First-principles data

At the DFT-r2SCAN level, Sr9Cu2Zn4O14 in C2/m shows a unit cell volume (Z = 2) of 892.6 Å³.